{"formula": "rock salt EuTe", "sg": "Fm-3m, no. 225", "xc": "r2SCAN", "cell volume [Å³]": 279.3, "number of formula units Z": 4}
{"formula": "hexagonal BaCu2Si", "sg": "P6_3/mmc, no. 194", "xc": "PBEsol", "cell volume (8 atoms) [Å³]": 164.8, "volume per atom [Å³]": 20.60}
{"formula": "cubic SrMgTi2O6", "sg": "Fm-3m, no. 225", "xc": "RPBE", "cell volume [Å³]": 483.9, "number of formula units Z": 4, "volume per atom [Å³]": 12.10}
{"formula": "In2RuO6", "sg": "P2/c", "xc": "r2SCAN", "cell volume [Å³]": 411.5, "number of atoms in the cell": 36}
{"formula": "monoclinic Zn24V15SbO64", "sg": "Cm, no. 8", "xc": "r2SCAN", "cell volume [Å³]": 2317, "number of formula units Z": 2}
{"formula": "SrZnF4", "sg": "Cmcm", "xc": "r2SCAN", "cell volume (Z = 4) [Å³]": 339.0}
{"formula": "bismuthinite (Bi2S3)", "sg": "Pnma, no. 62", "xc": "PBE", "cell volume (Z = 4) [Å³]": 532.1}
{"formula": "tetragonal MgGeP2", "sg": "I-42d, no. 122", "xc": "r²SCANh", "cell volume (16 atoms) [Å³]": 351.0}
{"formula": "Cs2LiBiCl6", "sg": "Fm-3m", "xc": "r2SCAN", "cell volume (Z = 4) [Å³]": 1194}
{"formula": "orthorhombic Li3AlTiO5", "sg": "Pna2_1, no. 33", "xc": "r2SCAN", "cell volume [Å³]": 424.0, "number of atoms in the cell": 40}
{"formula": "monoclinic Ba6SnTe3I2", "sg": "C2/m, no. 12", "xc": "r²SCAN+rVV10", "cell volume (24 atoms) [Å³]": 1060}
{"formula": "trigonal NbSTe", "sg": "P-3m1, no. 164", "xc": "PBE+D3(BJ)", "cell volume [Å³]": 130.8, "number of atoms in the cell": 6}